{"formula": "lanthanum cobalt manganite", "sg": "Fm-3m", "xc": "LDA", "magnetic moment per formula unit [μB]": 4.04}
{"formula": "TiMoNbO6", "sg": "P-31c", "xc": "vdW-DF2", "remark": "not the ground state", "net magnetisation [μB per formula unit]": 3.00}
{"formula": "Ba2ZrMnO6", "sg": "P4/mmm", "xc": "AM05", "remark": "not the ground state", "net magnetic moment [μB per formula unit]": 3.0}
{"formula": "TiMo3Mn2B4", "sg": "Amm2", "xc": "r²SCAN", "magnetic moment [μB per formula unit]": 0.00}
{"formula": "Th2RhAuBi2", "sg": "P-4m2", "xc": "r2SCAN+D4", "magnetic moment [μB/formula unit]": 0.00}
{"formula": "Mg2HgZn2Se5", "sg": "I-4m2", "xc": "r2SCANh", "net magnetisation [μB per formula unit]": 0.00}
{"formula": "ScIrF6", "sg": "Fm-3m", "xc": "r²SCAN", "magnetic moment per formula unit [μB]": 0.00}
{"formula": "Ti4NbGe3", "sg": "P-31m", "xc": "r²SCAN", "net magnetic moment per f.u. [μ_B]": 0.00}
{"formula": "In2GeSe", "sg": "I-42d", "xc": "r²SCAN", "total magnetic moment per formula unit [μB]": 0.00}
{"formula": "CaY2Co4Ga2", "sg": "C2/m", "xc": "r²SCAN", "total magnetic moment per formula unit [μB]": 5.21}
{"formula": "RbIr2Si2", "sg": "I4/mmm", "xc": "r²SCAN", "net moment [μB/formula unit]": 0.00}
{"formula": "Ga3AlO6", "sg": "R-3", "xc": "r²SCAN", "total magnetic moment per formula unit [μB]": 0.00}
{"formula": "L12 FePd3", "xc": "r²SCAN", "magnetic moment [μB per formula unit]": 4.45}
{"formula": "Ni2Cu", "sg": "P-3m1", "xc": "PBE", "total spin moment [μB/formula unit]": 0.88}
{"formula": "Na5AgI4", "sg": "I4/mmm", "xc": "r2SCAN+rVV10", "total magnetic moment [μB/formula unit]": 0.00}
{"formula": "K5AlO4", "sg": "P21/c", "xc": "r²SCAN", "total spin moment per formula unit [μB]": 0.00}
{"formula": "Rb2NaPu3O12", "sg": "R-3m", "xc": "r²SCAN", "net moment per formula unit [μB]": 1.00}
{"formula": "stibivanite (VSb2O5)", "sg": "C2/c", "xc": "r2SCAN+U", "magnetic moment [μB/formula unit]": 0.00}
{"formula": "Ba2Ru3O8", "sg": "C2/m", "xc": "r²SCAN", "magnetic moment [μB/formula unit]": 0.00}
{"formula": "NaSnNiF6", "sg": "P321", "xc": "r²SCAN", "remark": "another spin order may be lower", "net magnetic moment per f.u. [μ_B]": 1.13}
{"formula": "Lu2NbO5(OH)", "sg": "P-1", "xc": "r²SCAN", "total magnetic moment per formula unit [μB]": 0.00}
{"formula": "Mn2Rh2Sb", "sg": "P4/nmm", "xc": "PBEsol", "net magnetisation [μB per formula unit]": 0.00}
{"formula": "KOsO3", "sg": "P63/mmc", "xc": "r²SCAN", "net magnetic moment per f.u. [μ_B]": 0.00}
{"formula": "ScMgPtAu", "sg": "F-43m", "xc": "r²SCAN", "net magnetic moment [μB/formula unit]": 0.00}